Crystal; Symmetry; Case; Theory; Remark; Result
CdCN₃H₆I₃; No. 9; -; r2SCAN+rVV10; -; "electrons per atom (filled shells, H 1s) 0.5; band centre from the valence band top (filled shells, H 1s) -8.27 eV; electrons per atom (filled shells, I 5p) 5.6; band centre from the valence band top (filled shells, I 5p) -1.05 eV"
LiScO₂; No. 141; Pr substituting for Li; HSE06; 4f levels left out; "transition level above valence band (-1/-2) 5.63 eV; transition level below conduction band (-1/-2) 0.13 eV"
CsCdPO₄; No. 4; -; r²SCAN; -; bulk modulus 31 GPa
NiAs-type AlAs; P63/mmc; Ga substituting for Al, 1 in 24; HSE06; -; substitution energy 0.8 eV
Mo₂P; No. 189; -; r²SCAN; -; "spin polarisation of the current, negative for the minority spin 0.00 %; lowest plasma frequency of any direction 3.16 eV; highest plasma frequency of any direction 5.31 eV; resistivity times mean free path 11.2 10⁻¹⁶ Ω m²; resistivity times mean free path, along the best axis 6.6 10⁻¹⁶ Ω m²; resistivity times mean free path, along the worst axis 17.1 10⁻¹⁶ Ω m²"
amorphous Ge50Si14Se36; -; -; r2SCAN+rVV10; "a learned potential made the glass; this method failed its lab check; its conductivities tend to be low"; Allen-Feldman thermal conductivity (600 K) 0.242 W/(m K)
ZrTiN₂; No. 141; -; r²SCAN; -; "colour CIELAB (L*) 85; colour CIELAB (a*) 6; colour CIELAB (b*) 34; colour CIELAB (C*) 34"
P-3m1 La2O3(01-11) on Pnma BaCu2S2(101); -; -; r2SCAN+rVV10 with HSE06 band edges; -; "valence offset (film less substrate) -2.33 eV; conduction offset (film less substrate) 0.91 eV"
Sr₂Zr₃O₈; No. 12; vacant Zr site, site 4h at 0 0.26 0.5; r2SCAN with HSE06 band edges; further charges may be stable; zero phonon line (electron capture at charge -2) 2.94 eV
Bi₂WO₆; No. 12; -; r²SCAN; -; electronic permittivity by r2SCAN 6.12
Heusler DyPd₂In; -; -; r²SCAN; -; "nearest neighbours (Dy–Pd) 2.92 Å; nearest neighbours (Pd–In) 2.92 Å"
Pnma IrSi(011) grown on Pm3̄m Rb₃AuO(100); -; -; r2SCAN+rVV10; -; "shortest distance across 1.62 Å; interface dipole 3.08 eV"
Zr₃Pd₂PtAl₃; No. 189; -; r²SCAN; -; resistivity times mean free path along worst axis 208 ×10⁻¹⁶ Ω m²
AlSe; No. 225; -; PBEsol; without LO-TO splitting; highest zone-center phonon frequency 150 cm-1
NaBiO₂; No. 15; -; r²SCAN; without LO-TO splitting; highest zone-center phonon frequency 494 cm-1
Ca₂BO₃F; No. 167; -; PBEsol; -; mean electron effective mass 0.67 m_e
MgScAlO4; R3m; -; r²SCAN; -; "strongest infrared line 329 cm-1; strongest infrared line's intensity 2030 km/mol; total infrared intensity 5623 km/mol; highest polar longitudinal frequency 811 cm-1"
D023 MgAg₃; No. 139; -; r²SCAN; -; "mean Bader charge (Mg) 1.57 e; mean Bader charge (Ag) -0.52 e"
CaYbNi4Ge2; P-6m2; -; r²SCAN; -; states at the Fermi level 0.76 per eV per atom
W₂Si₃Ge; No. 38; -; LAK; doubtful: it includes the strain energy of another functional's geometry; formation energy -0.1 eV/atom
Fe2HCl6; P-1; 57Fe Mössbauer spectrum; r2SCAN+rVV10; -; mean isomer shift against α-iron 0.55 mm/s
Ni3TiSb2(PO4)6; R3; -; r2SCAN+U; -; "bulk over shear modulus 2.16; longitudinal sound speed 6.52 km/s; transverse sound speed 3.49 km/s; mean sound speed 3.90 km/s; Debye temperature 500 K; minimum lattice thermal conductivity 1.4 W/(m K)"
FeB₂O₄; No. 15; -; optPBE-vdW; not the ground state; largest spin moment on one atom 3.605 μB
InAlSb₂; No. 160; vacant In site; r2SCAN+rVV10 with HSE06 band edges; further charges may be stable; "transition level above valence band (-2/-3) 0.62 eV; transition level below conduction band (-2/-3) 0.54 eV"